First-principles data

Within DFT (PBE), ThCr2Si2-type BaFe2As2 (remark: doubtful) is found to have a volume of the unit cell of 199.6 Å³, a number of atoms in the cell of 10 and a volume per atom of 19.96 Å³.

Li3CuCl4 in #160 was studied in r2SCAN+SOC, where its volume of the unit cell (hexagonal axes) equals 480.7 Å³ and its number of formula units Z equals 3.

Within r2SCAN+U+rVV10, AgMnCl5 in #9 is found to have a volume of the unit cell of 655.5 Å³, a number of formula units Z of 4 and a volume per atom of 23.41 Å³.

alpha-TeO2 in P41212 was studied in SevenNet-0 (machine-learned potential), where its volume of the unit cell equals 189.9 Å³ and its number of atoms in the cell equals 12.

Cu4ZnCdO8 in F-43m was studied in SevenNet-l3i5 (machine-learned potential), where its volume of the unit cell equals 627.5 Å³ and its number of formula units Z equals 4.

RbPbIBr2 in #36 was studied in DFT (PBEsol), where its volume of the unit cell (Z = 4) equals 755.4 Å³.

Pd2AgAuZn in #63 was studied in PET-OMAD-S (machine-learned potential), where its volume of the unit cell equals 301.3 Å³ and its number of formula units Z equals 4.

Ge7SSe5Te in #160 was studied in DFT (PBEsol) (remark: doubtful: it relaxed to a cell whose proportions differ from the given one's by over 8%), where its volume of the unit cell (hexagonal axes, 42 atoms) equals 927.3 Å³.

MgAg2SiSe4 in #82 was studied in DFT (PBEsol), where its volume of the unit cell (Z = 2) equals 391.9 Å³ and its volume per atom equals 24.49 Å³.

Within r2SCAN+rVV10, In2HfGeTe6 in P3 is found to have a volume of the unit cell (20 atoms) of 638.8 Å³.

Li2WO4 in Fd-3m was studied in SevenNet-l3i5 (machine-learned potential), where its volume of the unit cell equals 635.8 Å³, its number of formula units Z equals 8 and its volume per atom equals 11.35 Å³.

La5S6 in #12 was studied in r2SCAN+rVV10, where its volume of the unit cell (22 atoms) equals 602.8 Å³.

Within r2SCAN+rVV10, ZnInAsTe in #31 is found to have a volume of the unit cell of 225.0 Å³ and a number of atoms in the cell of 8.

Within MS1, rhombohedral perovskite LaAlO3 is found to have a volume of the unit cell (hexagonal axes, Z = 6) of 328.9 Å³ and a volume per atom of 10.96 Å³.

AgSc6S4 in #63 was studied in DFT (r2SCAN), where its volume of the unit cell equals 838.2 Å³ and its number of atoms in the cell equals 44.

Within DFT (r2SCAN), ordered Sr0.5Ca0.5Cd2As2 in #12 is found to have a volume of the unit cell (20 atoms) of 501.4 Å³.

Within DFT (r2SCAN), Ti2AlC in R-3m is found to have a volume of the unit cell (hexagonal axes, Z = 3) of 167.0 Å³.

ZnPS3 in #148 was studied in HSE06+D3, where its volume of the unit cell (hexagonal axes, 30 atoms) equals 602.0 Å³.

Within DFT (PBE), NdNiO3 in Pm-3m is found to have a volume of the unit cell of 54.36 Å³ and a number of atoms in the cell of 5.

Within DFT (r2SCAN), Eu2AlTaO6 in #148 is found to have a volume of the unit cell (hexagonal axes) of 351.9 Å³ and a number of atoms in the cell of 30.

CoNiCu3 in #8 was studied in hybrid DFT (HSE06) (remark: doubtful), where its volume of the unit cell (10 atoms) equals 118.0 Å³ and its volume per atom equals 11.80 Å³.

KDyS2 in R-3m was studied in vdW-DF3-opt2, where its volume of the unit cell (hexagonal axes, Z = 3) equals 301.9 Å³ and its volume per atom equals 25.16 Å³.

Within r2SCAN+rVV10, TcI3 in #59 is found to have a volume of the unit cell (16 atoms) of 545.1 Å³.

Within r2SCAN+rVV10, Co2Se2ICl in Pmm2 is found to have a volume of the unit cell of 128.5 Å³, a number of formula units Z of 1 and a volume per atom of 21.42 Å³.

Within DFT (r2SCAN), MnGa4 in #229 is found to have a volume of the unit cell (Z = 2) of 172.7 Å³.

Within LAK, MoW2 in Cmme is found to have a volume of the unit cell (12 atoms) of 194.5 Å³ and a volume per atom of 16.21 Å³.

delafossite CuInO2 was studied in r2SCAN+D4+SOC, where its volume of the unit cell (hexagonal axes) equals 162.6 Å³, its number of atoms in the cell equals 12 and its volume per atom equals 13.55 Å³.

CrP4 in #15 was studied in DFT (PBEsol), where its volume of the unit cell equals 289.4 Å³ and its number of atoms in the cell equals 20.

Within PET-MAD-S 1.6 (machine-learned potential), ordered In0.8Al0.2As0.4Sb0.6 in #160 is found to have a volume of the unit cell (hexagonal axes, 30 atoms) of 935.4 Å³ and a volume per atom of 31.18 Å³.

Ti5MoCo4 in #123 was studied in DFT (PBEsol), where its volume of the unit cell equals 131.4 Å³, its number of formula units Z equals 1 and its volume per atom equals 13.14 Å³.

Ga4AlInAs2Sb4 in #5 was studied in hybrid DFT (HSE06), where its volume of the unit cell equals 667.7 Å³ and its number of atoms in the cell equals 24.

Within DFT (r2SCAN), Ti2Sn in #194 is found to have a volume of the unit cell of 109.1 Å³ and a number of atoms in the cell of 6.